Calculated properties

Compound, Symmetry, System, Method, Remark, Result
TiRbCsS3, "C2/m, no. 12", -, r2SCAN+rVV10, -, elastic constant (C46) -0.2 GPa
SnPd7Ge2, "I4/mmm, no. 139", "(100) surface, 6.0 Å film", r2SCAN, -, mean distance to the nearest neighbour 2.534 Å; distance between the film's outermost nuclei 4.173 Å; shortest distance between two atoms 2.464 Å
Cs2LiCl3, Cmcm, -, r2SCAN+rVV10 shifted to the HSE06 gap, -, refractive index at 589 nm (along a) 1.66; refractive index at 589 nm (along b) 1.67; refractive index at 589 nm (along c) 1.66
Ni2ZnSe4, "I41/amd, no. 141", "Zn-site Ga, 1 in 4", HSE12, -, density of states within about 0.4 eV of the Fermi level 0.430 states/eV per atom
C14 Be2Fe, "P63/mmc, no. 194", -, r2SCAN, -, mean on site force constant (Fe) 193 N/m; mean on site force constant (Be) 173 N/m
Ga4ZnAg4, "I4/mmm, no. 139", -, r2SCAN, -, colour CIELAB (L*) 92; colour CIELAB (a*) 0.00; colour CIELAB (b*) 1; colour CIELAB (C*) 1
Li2AgBi, F-43m, -, the RPA on the rivals' mixture (on r2SCAN's orbitals), -, energy above the rivals' mixture by the RPA 15 meV per atom
AlP0.0625Sb0.9375/InP0.4375Sb0.5625 heterojunction on GaSb(001), -, -, HSE06 + spin-orbit coupling, -, electron barrier from the first layer into the second -0.873 eV; hole barrier from the first layer into the second -0.242 eV; calculated first layer's gap 1.491 eV; calculated second layer's gap 0.376 eV
P4/mcc TaTe4(100) on P42/mnm SnO2(110), -, -, r2SCAN+rVV10, this method failed a lab check: work of separation, work of separation 0.641 J/m²
Sc8Ru2ZnHg, I4/mmm, -, BEEF-vdW, -, density of states within about 0.4 eV of the Fermi level 1.062 states/eV per atom; spin polarisation near the Fermi level 15.06 %; largest spin moment on one atom 0.235 μB
Rb2PtCl6 (rubidium hexachloroplatinate), "Fm-3m, no. 225", Pt-site Ni, r2SCAN+rVV10 with HSE06 band edges, further charges may be stable, unpaired electrons (charge 0) 0.00; unpaired electrons (charge -1) 1; unpaired electrons (charge -2) 2
Pb3ZrTi2O9, Pmm2, Ti on Zr's site, DD-RSH-CAM, -, transition level below conduction band (+2/0) 3.76 eV